RhSi2Y2 (P4/mbm, No. 127) | r2SCAN | occupation n_4d per Y atom: 2.2 | occupied Y 4d band centre relative to E_F: -2.29 eV | occupation n_4d per Rh atom: 8.3 | occupied Rh 4d band centre relative to E_F: -2.46 eV | occupation n_3p per Si atom: 2.9 | occupied Si 3p band centre relative to E_F: -2.85 eV
barium hexafluoroarsenate (Ba(AsF6)2) (P1, No. 1) | r²SCAN and r²SCAN+rVV10 | ε_inf: 2.04 | ionic dielectric constant: 2.50 | refractive index: 1.43 | Δn: 0.013 | R (below E_g): 0.031 | electronic dipole polarizability: 13.0 Å³ per formula unit
IrRu3V (P2_1/m, No. 11) | r2SCAN | vanadium site moment: 0.57 Bohr magnetons | iridium site moment: -0.04 Bohr magnetons
CdGaSbSe (R3m, No. 160) | HSE12 | calculated band gap: 1.27 eV
yttrium disilicate (Y2Si2O7) (P2_1/m, No. 11), B_Si (site 1 of 2), substituted fraction x = 1/8 | PBEsol+U | net spin magnetic moment per cell: 1 Bohr magnetons | maximum spin magnetic moment on a single atom: 0.435 Bohr magnetons
zinc silicate (Zn2SiO4) (I-42d, No. 122), Al_Si | r²SCAN with HSE06 band edges (remark: further charges may be stable) | unpaired-spin count for q = 0: 1 | unpaired-spin count for q = -1: 0.00
La2Pd9Ga (Cmmm) | r2SCAN | real part of the relative permittivity at 633 nm: -4.8 | imaginary dielectric function ε_2(633 nm): 24
Ni3Pb2S2 (R-3m), (01-12) surface, ending in S over 2 Ni and, on the other side, ending in NiPb2 over S | r2SCAN | averaged surface energy E_surf: 0.87 J/m2 | average of the principal surface stresses (mean of both faces, tension positive): 1.2 N/m
orthorhombic lanthanum chromite, at 300 kelvin | r²SCAN+U | force from third-order IFCs as % of that from second-order IFCs at classical thermal displacements: 13 | percent of heat-carrying phonon scattering due to four-phonon processes: 6 | 100 × κ_C/(κ_P + κ_C): 7
BaTi2O5 (C2/m) | r2SCAN | hydrostatic pressure coefficient of the energy gap: 2.8 meV/GPa | calculated volumetric deformation potential of the energy gap: -0.37 eV | calculated direct-gap volume deformation potential a_V: -0.64 eV | B: 133 GPa
InGa5P4As2 (P3m1), on the lattice of InAl5P4As2 | GFN1-xTB (tight binding) | lowest optical phonon frequency at Γ (imaginary shown as negative): 25.66 1/cm
Bi2OF4 (C2/c) | r²SCAN+rVV10 | calculated band gap: 4.87 eV
ordered Ge0.3125Si0.6875 (Cm, No. 8), Sb_Ge, 2a site at (0.87, 0, 0.06) | HSE06 | trap level E_t − E_v (+/0): 1.02 eV | trap depth E_c − E_t (+/0): 0.03 eV
CdCrF5 (C2/c, No. 15) | r²SCAN+U | net spin moment: 0.00 μB/atom
Cd2ZnS3 (Imm2), Li on Cd's site | r²SCAN with HSE06 band edges | trap level E_t − E_v (+/0): 0.06 eV | trap depth E_c − E_t (+/0): 2.30 eV | trap level E_t − E_v (0/-): 0.26 eV | trap depth E_c − E_t (0/-): 2.10 eV
AsNO (I212121), on the lattice of PNO | HSE06+BSE | E_b (lowest direct exciton): 0.663 eV | E_X (lowest bright state): 4.437 eV | refractive index at 589 nm including excitonic effects: 2.073